## CrRu₂ZnCd (#59)
PBEsol results
unit cell volume (Z = 4): 287.3 Å³

## tetragonal chromium monoboride (#141)
CHGNet 0.3.0 (machine-learned potential) results
cell volume: 133.2 Å³
number of formula units Z: 8

## PdCu₂Au₄ (#123)
EAM (force field) results
unit cell volume (Z = 1): 113.3 Å³
volume per atom: 16.19 Å³

## MgZrN₂ (#59)
r2SCAN results
volume of the conventional unit cell (Z = 2): 91.52 Å³

## Sc₂TiCo₂ (#71)
r2SCAN results
conventional cell volume (Z = 2): 163.9 Å³

## NH₄Sn₂I₅ (#157)
r2SCAN results
cell volume: 403.3 Å³
number of atoms in the cell: 12

## Na₂AlScTe₄ (#10)
mBEEF results
unit cell volume (Z = 1): 224.9 Å³
volume per atom: 28.11 Å³

## TiAu₃ (#59)
PBEsol results
cell volume V: 131.6 Å³
number of formula units Z: 2
volume per atom: 16.44 Å³